Calculated properties

1. SnC (tin carbide) [P3m1]: r2SCAN unit cell volume (Z = 3) 100.5 Å³